Simulation summary

PBEsol, harmonic, at constant volume gives Ti2O3(CNO)2 [P-1] a harmonic heat capacity at 298 K by PBEsol of 197 J/(mol K).
PET-OMAD-S (machine-learned potential) gives Pb4SeS3 [Pm-3m, cubic] a mean linear thermal expansion coefficient at 300 K of 26.12 10⁻⁶/K, a mean Grüneisen parameter at 300 K of 2.712, a heat capacity at constant pressure at 300 K of 207.20 J/(mol K) and an entropy at 298.15 K of 385.44 J/(mol K).
PBEsol, quasi-harmonic to first order, at constant pressure, with the electrons' part, if any predicts that Na2BaHgSb2 [P3m1, trigonal] has a heat capacity at constant pressure at 300 K by PBEsol of 151.8 J/(mol K).
a learned potential, quasi-harmonic to first order, at constant pressure, on a structure that the potential relaxed and DFT didn't predicts that Ho2MoSi2 [P4/mbm, tetragonal] has a heat capacity at constant pressure at 300 K by a learned potential of 115.5 J/(mol K).